When Ca2TaWN5 (Cmc21) (at 600 K) is calculated with r²SCAN, the phonon thermal conductivity along the a axis is 4.0 W/mK, the lattice thermal conductivity along the b axis is 1.2 W/mK and the c-axis lattice thermal conductivity is 1.4 W/mK.